Calculated properties

We ran QSGW with the vertex on tetragonal Zn2TiO4 and found that its fundamental gap from vertex-corrected quasiparticle self-consistent GW is 5.36 eV and its vertex-corrected QSGW direct band gap is 5.36 eV. Measurements on Zn2TiO4 (cubic inverse spinel, Fd-3m) find an optical gap of 3.56 eV (direct Tauc plot, phase assigned within multiphase powder, diffuse reflectance Tauc plot) and an optical gap of 3.44 eV (direct Tauc plot, phase assigned within multiphase powder, diffuse reflectance Tauc plot).